Computed values

We ran DFT-r2SCAN on Li2RhP2 [P4/mbm] and found that its volume of the unit cell is 141.7 Å³, its number of atoms in the cell is 10 and its volume per atom is 14.17 Å³.
When CuOTl [P4/nmm, tetragonal] is calculated with r2SCAN+rVV10, the volume of the unit cell (Z = 2) is 109.3 Å³ and the volume per atom is 18.21 Å³.
When Er12Mn5Pb [Immm, orthorhombic] is calculated with DFT-PBE, the volume of the unit cell is 881.6 Å³ and the number of atoms in the cell is 36.
When SrN [C2/m] is calculated with DFT-PBEsol, the volume of the unit cell is 331.2 Å³ and the number of atoms in the cell is 16.
When barium aluminum niobate (Ba2AlNbO6) [Fm-3m, cubic] is calculated with PET-OMAD-S (machine-learned potential), the volume of the unit cell is 502.1 Å³, the number of atoms in the cell is 40 and the volume per atom is 12.55 Å³.
When Al2In2La [I4/mmm, tetragonal] is calculated with HSE12s, the volume of the unit cell (10 atoms) is 243.8 Å³.
When AgCuHf2 [P4mm, tetragonal] is calculated with DFT-r2SCAN, the volume of the unit cell (Z = 1) is 72.05 Å³.
We ran DFT-PBE on TiCo2Ni [R-3m] and found that its volume of the unit cell (hexagonal axes) is 420.5 Å³ and its number of atoms in the cell is 36.
When PmSe [Fm-3m, cubic] is calculated with DFT-r2SCAN, the volume of the unit cell is 207.7 Å³ and the number of atoms in the cell is 8.
When orthorhombic magnesium silicon nitride [Pna21, orthorhombic] is calculated with DFT (LDA), the volume of the unit cell is 167.7 Å³ and the number of formula units Z is 4.
When stannite copper zinc tin selenide is calculated with DFT-r2SCAN, the volume of the unit cell (16 atoms) is 369.6 Å³.
We ran r2SCAN-L on Ni2VZn [P4/mmm, tetragonal] and found that its volume of the unit cell (4 atoms) is 47.20 Å³.
We ran PET-MAD-S 1.6 (machine-learned potential) on AuGaPAs [Pm] and found that its volume of the unit cell is 262.2 Å³, its number of formula units Z is 3 and its volume per atom is 21.85 Å³.
When Nb3V5 [Cmmm, orthorhombic] is calculated with PET-OMat-S (machine-learned potential), the volume of the unit cell is 245.8 Å³ and the number of formula units Z is 2.
When ordered Hg0.4Zn0.6S0.2Te0.8 [R3m, rhombohedral] is calculated with Stillinger-Weber (force field), the volume of the unit cell (hexagonal axes) is 847.5 Å³ and the number of atoms in the cell is 30.
We ran PET-OMat-S (machine-learned potential) on Cd4S4SeSn [R3m, rhombohedral] and found that its volume of the unit cell (hexagonal axes) is 665.7 Å³ and its number of atoms in the cell is 30.
We ran r2SCAN+SOC on HfN3TaV [P-6, hexagonal] and found that its volume of the unit cell is 65.79 Å³, its number of formula units Z is 1 and its volume per atom is 10.96 Å³.
We ran DFT-PBE on BaNi9P5 [P63/mmc, hexagonal] and found that its volume of the unit cell is 399.3 Å³, its number of atoms in the cell is 30 and its volume per atom is 13.31 Å³.
When CNNbTa [P4/mmm, tetragonal] is calculated with MACE-MPA-0 (machine-learned potential), the volume of the unit cell (Z = 1) is 44.30 Å³.
When Nb2Se6Ti [C2/m, monoclinic] is calculated with r2SCAN+D3(BJ), the volume of the unit cell (Z = 2) is 403.5 Å³.
When Sb3Ga3P2As4 [P3m1] is calculated with DFT-r2SCAN (remark: doubtful: it relaxed to a cell whose proportions differ from the given one's by over 8%), the volume of the unit cell is 340.0 Å³ and the number of formula units Z is 1.
When RbSbSn [R3m, rhombohedral] is calculated with DFT-PBEsol, the volume of the unit cell (hexagonal axes) is 342.5 Å³ and the number of formula units Z is 3.
We ran r2SCAN+rVV10 on Ga2PdS4 [Imma, orthorhombic] and found that its volume of the unit cell (28 atoms) is 524.7 Å³.
We ran DFT-r2SCAN on Mo3Rh [Pm-3n, cubic] and found that its volume of the unit cell is 121.6 Å³ and its number of formula units Z is 2.